HSE06 predicts that BiGeTe3 (R-3, #148) has a cell volume (hexagonal axes) of 1095 Å³, a number of atoms in the cell of 30 and a volume per atom of 36.50 Å³.
r2SCAN+rVV10 predicts that BaTh4Pt5 (Cmcm, #63) has a unit cell volume (40 atoms) of 1010 Å³.
PBEsol predicts that Mn3GeN2 (P63/mmc, #194) has a unit-cell volume (Z = 2) of 115.8 Å³ and a volume per atom of 9.652 Å³.
r2SCAN gives SbGa3Se4Te2 (Cm, #8) a volume of the unit cell of 598.4 Å³, a number of formula units Z of 2 and a volume per atom of 29.92 Å³.
PBEsol gives rock-salt NaF (Fm-3m) a unit-cell volume (Z = 4) of 99.13 Å³.
vdW-DF-cx gives BaRh2B2 (I4/mmm, #139) a conventional cell volume of 170.0 Å³, a number of formula units Z of 2 and a volume per atom of 17.00 Å³.
PBEsol predicts that Nb2VSi6 (C222) has a volume of the conventional unit cell (18 atoms) of 248.3 Å³ and a volume per atom of 13.80 Å³.
HSE12s predicts that TaPd2Ni (P4/mmm, #123) has a conventional cell volume (4 atoms) of 56.94 Å³.
BLYP predicts that Cd2SnO4 (Pbam) has a unit cell volume of 192.1 Å³, a number of formula units Z of 2 and a volume per atom of 13.72 Å³.
r2SCAN gives La2Zn3AlGe4 (P-4m2) a unit-cell volume of 202.6 Å³ and a number of formula units Z of 1.
PBEsol predicts that LaAlTa2O8 (P2/m, #10) has a unit cell volume (12 atoms) of 146.9 Å³ and a volume per atom of 12.24 Å³.
r2SCAN+rVV10 gives RbTi(CO3)2 (P63/mmc, #194) a volume of the conventional unit cell of 252.8 Å³, a number of formula units Z of 2 and a volume per atom of 12.64 Å³.
PBE predicts that niobium tetratelluride (NbTe4) (P4/mcc, #124) has a unit cell volume of 301.4 Å³ and a number of atoms in the cell of 10.
PET-MAD-S 1.6 (machine-learned potential) predicts that Rb2TcF6 (P-3m1, #164) has a volume of the conventional unit cell (9 atoms) of 145.0 Å³.
PBE gives WCu (P4/nmm, #129) a cell volume V of 57.56 Å³ and a number of atoms in the cell of 4.
PBEsol predicts that Pd2Cd5Au (Cmmm, #65) has a unit cell volume of 282.2 Å³, a number of atoms in the cell of 16 and a volume per atom of 17.64 Å³.
r2SCAN+rVV10 predicts that Cs2FeTe2 (Ibam, #72) has a cell volume of 826.2 Å³ and a number of atoms in the cell of 20.
r2SCAN predicts that Ga2InAs3 (Cmc21, #36) has a unit cell volume of 589.7 Å³ and a number of formula units Z of 4.
GFN1-xTB (tight binding) gives zincblende aluminium arsenide (F-43m, #216) a volume of the conventional unit cell of 173.7 Å³ and a number of formula units Z of 4.
WC predicts that Ga2AlAsSb2 (Imm2) has a conventional cell volume (12 atoms) of 324.2 Å³ and a volume per atom of 27.02 Å³.
PET-OMat-S (machine-learned potential) gives AgCrHfS4 (P2/m, #10) a unit cell volume (7 atoms) of 143.7 Å³ and a volume per atom of 20.53 Å³.
PBEsol predicts that Cd2GaIn3O8 (R-3m, #166) has a cell volume V (hexagonal axes, 42 atoms) of 558.7 Å³.
HSE06 gives HfNb3V2N6 (P3m1, #156) a conventional cell volume of 119.3 Å³, a number of formula units Z of 1 and a volume per atom of 9.942 Å³.
r2SCAN+rVV10 predicts that Ba3SrPt (C2/m, #12) has a unit cell volume (20 atoms) of 1016 Å³.
r2SCAN gives Y6In2C (Fm-3m, #225) a unit-cell volume (36 atoms) of 945.0 Å³.
LDA predicts that In2AlGaN3As (Cm) has a unit cell volume (16 atoms) of 247.2 Å³.
r2SCAN gives CdHgSe2 (Pmn21, #31) a volume of the conventional unit cell of 234.6 Å³ and a number of formula units Z of 2.
PBEsol gives K2AuBr4 (P4/mmm, #123) a conventional cell volume of 232.3 Å³, a number of formula units Z of 1 and a volume per atom of 33.19 Å³.
rev-vdW-DF2 predicts that VSi2C2Sn (P3m1, #156) has a unit cell volume of 166.7 Å³ and a number of atoms in the cell of 12.
PBE gives LuSF (P63/mmc, #194) a conventional cell volume (Z = 4) of 228.4 Å³ and a volume per atom of 19.03 Å³.
r2SCAN predicts that TiMo (Pmmn, #59) has a unit cell volume (8 atoms) of 128.7 Å³ and a volume per atom of 16.09 Å³.
r2SCAN+rVV10 gives Pr2Cd3Sb4 (I4/mmm, #139) a cell volume V of 563.6 Å³ and a number of atoms in the cell of 18.